We ran PBEsol on Gd$_3$GaO (P-4m2, no. 115) and found that its net moment is 0.00 μB/formula unit.
When Cs2PtI6 (Fm-3m) is calculated with r2SCAN, the net moment is 0.00 μB/formula unit.
We ran PBEsol on WFeCo$_2$P$_2$ (Pmn2$_1$, no. 31) (remark: another spin order may be lower) and found that its net moment is 2.27 μB/formula unit.
We ran r2SCAN on KPt3Ga2 (P6/mmm) and found that its net moment is 0.00 μB/formula unit.
We ran vdW-DF-cx on Co$_3$Cu$_3$Sn$_2$ (R-3m, no. 166) (remark: another spin order may be lower) and found that its net moment is 3.15 μB/formula unit.
When HfTiRhAg$_3$ (P4mm, no. 99) is calculated with LDA, the net moment is 0.41 μB/formula unit.
When L21 Ni$_2$MnGe is calculated with r2SCAN, the net moment is 4.34 μB/formula unit.
We ran r2SCAN on Ba$_2$Ca$_3$Si$_7$ (P-62m, no. 189) and found that its net moment is 0.00 μB/formula unit.
When Hf$_2$ZrV$_2$O$_{10}$ (R3m, no. 160) is calculated with PBE (remark: another spin order may be lower), the net moment is 2.00 μB/formula unit.
We ran PBE on CeCu2P2 (I4/mmm) and found that its net moment is 0.00 μB/formula unit.
When CaZnUO5 (P21/c) is calculated with r2SCAN, the net moment is 0.00 μB/formula unit.
When BaMn$_2$HfO$_6$ (R3, no. 146) is calculated with PBE (remark: another spin order may be lower), the net moment is 2.0 μB/formula unit.